Calculated properties

Compound & Space group & System & Method & Remark & Result & lab value \\
\hline
thallous molybdate & C2, #5 & - & r2SCAN meta-GGA & - & powder d_eff 2.73 pm/V; largest second-harmonic generation d coefficient for all-parallel polarisations 4.25 pm/V; Miller coefficient 0.079 pm/V & - \\
HfS7SeSn3 & R3m, #160 & - & r2SCAN meta-GGA & - & average volume per atom 24.0 A^3/atom & - \\
NaSn2MoF8 & P-1 & - & r2SCAN+U & - & effective DOS Nv (T = 300 K) 1.3e+20 cm^-3; energy separation to the next valence band of the same spin 0.22 eV; energy separation between the spin-up and spin-down valence-band maxima 0.78 eV & - \\
AsBaBrYb & R3m, #160 & - & r2SCAN+rVV10 & - & ρλ along the worst axis 145 ×10⁻¹⁶ Ω m²; current spin polarisation P 21 % & - \\
α-germanium & - & B–C defect pair (BGe–CGe) & r2SCAN meta-GGA & - & minimum energy found with respect to the nearest pair for charge -1 and defect–defect distance 4.01 Å -0.27 eV; minimum energy found with respect to the nearest pair for charge -1 and defect–defect distance 4.71 Å -0.45 eV; minimum energy found with respect to the nearest pair for charge -1 and defect–defect distance 5.68 Å -0.41 eV & - \\
AuPd2Sn4 & R-3m, #166 & - & r2SCAN meta-GGA & - & 11 component of the elastic stiffness tensor in Voigt notation 123 GPa; 12 component of the elastic stiffness tensor in Voigt notation 81.9 GPa; 13 component of the elastic stiffness tensor in Voigt notation 69.4 GPa; 33 component of the elastic stiffness tensor in Voigt notation 155 GPa; 44 component of the elastic stiffness tensor in Voigt notation 29.0 GPa; 14 component of the elastic stiffness tensor in Voigt notation -2.6 GPa & - \\
NH4MnPO4·H2O & Pmn21, #31 & - & r2SCAN+U+rVV10 & has imaginary modes; without LO-TO splitting & maximum zone-center phonon frequency (no LO-TO splitting) 3566 cm⁻¹ & - \\
alpha-gallium mononitride & - & Ga antisite on the N site (GaN) & r2SCAN with HSE06 band edges & further charges may be stable & transition level ε(2+/1+) measured from the VBM 1.16 eV; transition level ε(2+/1+) measured down from the CBM 2.04 eV & - \\
Ce3GeSe8Tl3 & R-3m, #166 & - & r2SCAN+rVV10 & - & Ge–Se nearest-neighbor distance 2.84 Å; Ce–Se nearest-neighbor distance 2.87 Å; Tl–Se nearest-neighbor distance 3.25 Å & - \\
zinc thioindate & P2/m, #10 & - & HSE06 hybrid DFT & - & calculated band gap 2.77 eV & ZnIn2S4 (phase not stated): band gap 2.4 eV \\
CsCuF3 & P4/mbm, #127 & - & DFT (PBEsol) & doubtful & VRH shear modulus G 18.75 GPa; VRH Young's modulus 47.20 GPa; second-order elastic constant C11 44.48 GPa; second-order elastic constant C12 9.70 GPa; second-order elastic constant C13 25.83 GPa; second-order elastic constant C33 130.6 GPa & - \\
CaO8Ta4 & Cm, #8 & - & r2SCAN meta-GGA & - & Ta–O nearest-neighbor distance 1.95 Å; Ca–O nearest-neighbor distance 2.25 Å & - \\